DFT results

TiO2 (112) [I4_1/amd] on tetragonal Cu2HgGeS4 (001) by r2SCAN+rVV10 -> W_sep 0.424 J/m², minimum distance across the interface d_min 2.11 Å, potential step due to the interface dipole 0.402 eV
trigonal Ti2O (01-11) on orthorhombic CaTiO3 (001) by r2SCAN+rVV10 (remark: this method failed a lab check: work of separation) -> W_sep 1.99 J/m²